DFT results

| Crystal | Symmetry | System | Theory | Result |
|---|---|---|---|---|
| Sc3Ru2Au | P4/mmm | neutral Sc vacancy (13-fold site), 24-atom cell | HSE06 | mean density of states in a window of roughly ±0.4 eV centred on EF 0.370 states/eV per atom |
| D022 NbAl3 | I4/mmm | - | r2SCAN | pressure coefficient dω/dp of the highest optical phonon 4.1 cm-1/GPa; Grüneisen parameter of the highest-frequency mode 1.54; lowest Grüneisen parameter among modes from 50 cm-1 upward 1.54; bulk modulus 136 GPa |
| tetragonal GeO2 (110) grown on Sr2In2O5 (100) | - | - | r2SCAN+rVV10 | minimum atom–atom distance between film and substrate 1.80 Å |
| monoclinic Y6SnS5 | C2/m, no. 12 | - | r2SCAN | ε′(633 nm) 1.7; optical dielectric constant (imaginary part, 633 nm) 5.5 |
| WSe2 | P-6m2 | +3% biaxial strain in the (0001) plane | HSE06+D3 | lattice strain perpendicular to the (0001) planes -1.017 % |
| trigonal Ba3CeSn2O9 | P-3m1, no. 164 | - | r2SCAN shifted to the HSE06 gap | energy at which direct absorption first reaches 1 per micrometre 4.25 eV; calculated onset energy in excess of the band gap Eg 0.25 eV; energy at which direct absorption first reaches 10 per micrometre 4.34 eV; direct optical absorption coefficient α at λ = 589 nm 0.00 per μm; η_max of an ideal 0.5 μm thick solar cell (direct transitions only) 0.0 % |
| rhombohedral WO2F2 (tungsten difluoride dioxide) | R3c, no. 161 | - | r2SCAN+rVV10 | magnetic moment per atom 0.0 μ_B/atom |
| orthorhombic MgH4C4O6 | I222, no. 23 | - | r2SCAN shifted to the HSE06 gap | RI (long-wavelength limit) 1.61; electronic dielectric constant 2.60; refractive index at 589 nm 1.63; double refraction at long wavelengths 0.138; birefringence at 589 nm 0.144; reciprocal dispersive power 62 |
| orthorhombic SrCa5Au6 | Cmmm, no. 65 | - | r2SCAN | interband contribution to ε2 at 3 eV 6.8; interband contribution to ε2 at 5 eV 5.6 |
| tetragonal Nb2Mg | I4/mmm, no. 139 | - | HISS | calculated electronic band gap 0.0 eV |
| hexagonal CsLiSe | P-6m2, no. 187 | - | PBEsol | bulk modulus K 23 GPa |
| tetragonal TaPd9Sb2 | P4/mmm, no. 123 | - | r2SCAN | number of electrons in occupied 5p states per Sb atom 3.2; EF-referenced center of mass of the occupied Sb 5p partial DOS -4.59 eV |